r²SCAN predicts that the (0001) surface of InGeAsS (R3m) has a γ_surf of 0.03 J/m^2.
DD-RSH-CAM predicts that B on Al's site in Ba3Al(BO3)3 (R-3) has a (3-/4-) level relative to the valence band maximum of 8.02 eV and a (3-/4-) level's depth below the conduction band minimum of 0.25 eV.
r2SCAN+U gives CeCrBO5 (C2/c) a calculated minimum vertical gap between the valence and conduction bands of 0.61 eV.
HSE gives a substitutionally disordered alloy of Ca4Bi0.467As1.533O (I4/mmm) a calculated Eg (with SOC) of 1.50 eV, a calculated minimum vertical gap between the valence and conduction bands of 2.04 eV, a calculated band gap bowing parameter of 0.23 eV and an Eg bowing b including spin-orbit effects of 0.73 eV.
r²SCAN predicts that Lu3TaO7 (Cmcm) has a NN Ta–O separation of 1.94 angstrom and a NN Lu–O separation of 2.16 angstrom.
r2SCAN+rVV10 with HSE06 band edges gives Fm-3m ScSb(100) on Pnma SrCaGe(001) (remark: this method failed a lab check: a barrier's change between two metals on one substrate) an electron barrier height of 0.45 eV and a hole barrier height of 0.40 eV.
r2SCAN+U predicts that FeSn3(PO4)6 (R3) has an average net Bader charge per Fe atom of 2.08 e, an average net Bader charge per Sn atom of 2.80 e, an average net Bader charge per P atom of 3.92 e and an average net Bader charge per O atom of -1.42 e.
r2SCAN+rVV10 predicts that Y5GaTe5 (C2/m) has a density of states at the Fermi level of 0.11 per eV per atom.
r²SCAN gives Cr5WOs2S8 (P1) an average distance from Cr to its 5 nearest neighbors of 2.326 angstrom.
HSE gives BaIrGa2 (P63/mmc) an electronic density of states near the Fermi level (within about 0.2 eV) of 0.533 states/eV per atom.
r²SCAN gives NiAs-type NiTe a N(EF) with SOC of 0.62 per eV per atom.
SevenNet-l3i5 (machine-learned potential) gives CaCuF6 (R-3) (under biaxial strain of +1.6% in the (0001) plane) a lowest optical-branch frequency at the BZ center (negative for an imaginary mode) of 90.73 cm^-1.
r²SCAN gives the (210) surface of Pb3Sn (P-4m2) a γ_surf of 0.44 J/m^2.
r2SCAN+rVV10 predicts that NaP2Po (P21/m) has an E above hull of 21 meV atom⁻¹, a cohesive energy per atom of 3.02 eV/atom, a density of 4.68 g cm⁻³ and a formation enthalpy with spin-orbit coupling of -0.329 eV/atom.
r2SCAN with HSE06's shift predicts that La0.5Sr0.5O1.25 glass (remark: a learned potential made the glass) has a calculated Tauc bandgap Eg of 4.24 eV and a refractive index at a wavelength of 633 nm of 1.942.
r2SCAN+rVV10 with HSE06 band edges gives the Te self-interstitial (Te_i) in Bi2TeS2 (R3m) (growth conditions giving the lowest defect formation energy) (remark: further charges may be stable) a ΔEf(q = -2) with the Fermi energy at the VBM of 4.68 eV.
r²SCAN gives Sc10As3Se3 (P-62m) an elastic modulus c11 of 179 GPa, an elastic modulus c12 of 65.5 GPa, an elastic modulus c13 of 41.5 GPa, an elastic modulus c33 of 168 GPa and an elastic modulus c44 of 45.2 GPa.
r²SCAN predicts that Ti2VGe2 (P4/mbm) has a bulk modulus B of 139 GPa.
r²SCAN gives the (231) Pd4Al surface (I4/m) a γ_surf of 1.62 J/m^2.
r2SCAN+rVV10 gives TlBiHgTe3 (Cmcm) a mean Bader atomic volume of thallium of 30.8 Å3, a mean Bader atomic volume of bismuth of 25.9 Å3, a mean Bader atomic volume of mercury of 25.3 Å3 and a mean Bader atomic volume of tellurium of 38.0 Å3.
r²SCAN gives Mo5Cr (Cmmm) a modulus of rigidity of 122 GPa, a Young's modulus of 313 GPa, a Poisson coefficient of 0.29, a density of 9.77 g cm⁻³, a bulk modulus under hydrostatic loading of 243 GPa and a universal anisotropic index of 0.27.
r2SCAN+rVV10 predicts that CsCoScSe3 (Cmcm) (temp. 300 K) has a cubic anharmonic force as a percentage of the harmonic force at classical thermal displacements of 23, a four-phonon percentage of the total scattering rate of heat-carrying phonons of 12 and a Wigner coherence term as a percentage of total κL of 4.
r2SCAN+rVV10 predicts that a neutral Zn vacancy in Mg3ZnTe4 (P-43m) (Zn-rich) has a formation energy without structural relaxation of 3.39 eV and a change in net magnetisation of 2 μB.
r2SCAN+rVV10 gives Pb2BiInS5 (Cmc21) an average net Bader charge per Pb atom of 1.11 e, an average net Bader charge per Bi atom of 1.34 e, an average net Bader charge per In atom of 1.30 e and an average net Bader charge per S atom of -0.97 e.